DFT results

Ge4 Ni7 [Imm2, #44]
functional: r2SCAN
optical reflectivity R at 450 nm: 39 %
optical reflectivity R at 550 nm: 48 %
optical reflectivity R at 633 nm: 54 %
optical reflectivity R at 650 nm: 55 %

Ba1 Ca2 Zn1 [P4mm, #99]
functional: r2SCAN
net magnetization: 0.001 T
spin polarization P at the Fermi energy: -31 %

PtTlH4 [C2/c]
functional: r2SCAN
nearest-neighbour bond length d(Pt–H): 1.65 Å
nearest-neighbour bond length d(Tl–H): 2.46 Å

cubic VN(100)/palmierite-type Ba₃P₂O₈(0001) junction
functional: r²SCAN+rVV10
remark: this method failed a lab check: work of separation
work of interfacial separation: 0.434 J/m^2

alpha-hafnium oxide phosphate (201̄) surface [C2/m, #12], top layer O, then O and P, from the bulk band edges
functional: r2SCAN
surface EA: 2.74 eV

Ru6Co4CuNi [P3m1], 1 + 1 superlattice
functional: PBEsol
calculated energy gap: 0.00 eV

Ge1 P2 S6 [R3, #146]
functional: r²SCAN+rVV10 and r²SCAN
frequency of the most intense IR-active phonon: 560 cm-1
IR intensity of the most intense mode: 1378 km/mol
infrared intensity sum: 3371 km/mol
max. polar LO freq.: 587 cm-1

Co₂Ge (dicobalt germanide), thin film exposing the (100) face, thickness ~7 Å, Ni replacing the outermost Co atoms
functional: HISS
remark: doubtful: the run may have ended in a false, metastable or unconverged electronic or spin state
workfunction: 4.59 eV

Mg2Zr4Ti [Cmmm]
functional: r2SCAN
plasma frequency: 2.70 eV
Fermi velocity v_F (rms): 2.74 ×10⁵ m/s
ρ·λ: 21.0 ×10⁻¹⁶ Ω m²
minimum plasma frequency: 2.02 eV
plasma frequency along the direction where it is highest: 3.00 eV
ρ × λ (best axis): 16.7 ×10⁻¹⁶ Ω m²

Bi2 Ga1 Ge1 [Fm3̄m, #225]
functional: LDA (VWN)
remark: doubtful
density of states within about 0.2 eV of the Fermi energy: 0.636 states/eV per atom
mean carrier speed at the Fermi energy: 9.447 10⁵ m/s

Ga2 Ge1 Mg1 N4 [I4̄2m, #121]
functional: r2SCAN
wavenumber of the most intense Raman band: 582 cm-1
percent area of the most intense Raman band: 25
scattering efficiency of the most intense Raman band: 48 ×10⁻⁹ per cm per sr
combined scattering efficiency of all Raman-active modes: 190 ×10⁻⁹ per cm per sr
average electronic dielectric constant: 5.13

moganite (silicon dioxide) [C2/c, #15], point defect Cuᵢ
functional: r²SCAN with HSE06 band edges
zero-phonon line for hole capture in charge state -1: 6.16 eV
emission peak energy for radiative hole capture in charge state -1: 4.42 eV

Ba2(O2)F6 [P-1]
functional: r2SCAN
average Bader volume of Ba: 24.4 Å3
average Bader volume of O: 12.5 Å3
average Bader volume of F: 15.9 Å3

Pd4 Sn7 Sr3 [C2/m, #12]
functional: r2SCAN
maximum ρλ over the transport axes: 27.6 ×10⁻¹⁶ Ω m²

SrTi(BO3)2 [R-3], (01-12) surface
functional: r2SCAN
γ_surf: 0.78 J/m^2

Br3 Ca1 H3 S1 [Cm, #8]
functional: r²SCAN+rVV10
electron effective mass along b: 0.56 m₀
conduction-band effective mass along a: 1.7 m₀
m_e*[001]: 11 m₀

As4 Eu3 Ga2 [C2/c, #15]
functional: r²SCAN+rVV10
shear modulus: 30.3 GPa
E-modulus: 76.2 GPa
lateral contraction ratio ν: 0.26
mass per unit volume: 6.54 g/cm^3
bulk modulus B: 51.8 GPa
universal anisotropy index (5G_V/G_R + K_V/K_R − 6): 0.44
measured: density = 6.327 g/cm³ (monoclinic, single crystal, 200 K, calculated from X-ray cell)

B15 Ba1 K7 O30 Y2 [R32, #155], point defect V_{O}, Wyckoff site 18f, x = 0.01, y = 0.82, z = 0.08
functional: r²SCAN with HSE06 band edges
remark: further charges may be stable
charge-state transition level (2+/0) referenced to the VBM: 2.98 eV
charge-state transition level (2+/0) under the CBM: 3.20 eV

bismite (bismuth(III) oxide), point defect Cl_{O}, Wyckoff position 4e (0.27, 0.55, 0.37), at the chemical potential limit most favorable to the defect
functional: r²SCAN with HSE06 band edges
remark: further charges may be stable
formation energy with the Fermi level at midgap: 1.35 eV

Sr2Mg4SnGe3 [P-4m2]
functional: r2SCAN
imaginary dielectric function ε_2 (interband only) at 3 eV: 22
imaginary dielectric function ε_2 (interband only) at 5 eV: 5.7

Gd1 K1 Se3 Zn1 [Cmcm, #63]
functional: r²SCAN+rVV10
barycentre of the filled part of the Zn 3d band referenced to the valence band edge E_v: -6.42 eV
selenium 4p occupation number per atom: 4.9
barycentre of the filled part of the Se 4p band referenced to the valence band edge E_v: -1.74 eV

C3 I2 O3 Os1 [C2/m, #12]
functional: r²SCAN+rVV10
osmium 5d occupation number per atom: 6.7
barycentre of the filled part of the Os 5d band referenced to the valence band edge E_v: -3.61 eV
carbon 2p occupation number per atom: 2.1
barycentre of the filled part of the C 2p band referenced to the valence band edge E_v: -6.67 eV
oxygen 2p occupation number per atom: 4.3
barycentre of the filled part of the O 2p band referenced to the valence band edge E_v: -6.57 eV

Ba5Ga6O14 [Cmc21], interstitial S
functional: r2SCAN
excess volume of the cell with one added S atom over the pristine cell: 9.6 Å3
change in total magnetization of the cell upon insertion of one S atom: 0.00 μ_B

Ge1 Ni1 Ti1 [Pnma, #62], ε_biax = -0.75% in the (001) plane
functional: PBEsol
lowest zone-center optical phonon frequency (negative if imaginary): 114.0 cm-1